First-principles data

Task: estimate the r2SCAN with the gap of HSE06, with independent particles result for GeClF (space group #198) (gap: HSE06, wavelength: 193, period: 100, width: 30, height: 100).
Answer: Re(ñ) of the film at 193 nm 2.14 and 193 nm k value of the film 1.17